Simulation summary

With r2SCAN+rVV10, we obtain for hexagonal SrAg<sub>5</sub>(0001) on top of α2-Ti<sub>3</sub>Al(0001) a work of separation of 2.80 J/m², a shortest distance across of 2.76 Å and a contact potential of -0.20 eV.

Calculations on tetragonal ZnSiAs<sub>2</sub>(100) on top of orthorhombic CaZrO<sub>3</sub>(010) with r2SCAN+rVV10 yield a work of separation of 0.69 J/m², a shortest distance across of 1.90 Å and an interface dipole of 2.76 eV.

With r2SCAN+rVV10, we obtain for the VB(101)/W(110) interface a work of separation of 5.38 J/m², a work of adhesion (at most twice the metal's surface energy) of 5.38 J/m², a contact angle of 68 degrees and a spacing of 1.65 Å.

With r2SCAN+rVV10, we obtain for Cmc21 WP2(010) on Fm-3m KF(100) (remark: this method failed a lab check: work of separation) a work of separation of 0.218 J/m².

Calculations on monoclinic AlNbO<sub>4</sub>(110) on top of hexagonal MoTe<sub>2</sub>(0001) with r2SCAN+rVV10 yield a work of separation of 0.410 J/m², a shortest distance across of 2.97 Å and an interface dipole of 0.400 eV.

Calculations on cubic NaBr(110) on top of cubic TiCoSb(110), fit 2 with r2SCAN+rVV10 yield a work of separation of 1.12 J/m², a shortest distance across of 2.56 Å and an interface dipole of -1.72 eV.

Calculations on fcc Al(111) on top of tetragonal TiAl(101) with r2SCAN+rVV10 yield a work of separation of 3.23 J/m², a shortest distance across of 2.78 Å and a contact potential of -0.257 eV.

Calculations on trigonal Nd<sub>2</sub>O<sub>2</sub>Se(01-11) on top of cubic Si(100), fit 4 with r2SCAN+rVV10 yield a work of separation of 1.12 J/m², a shortest distance across of 1.72 Å and an interface dipole of -1.51 eV.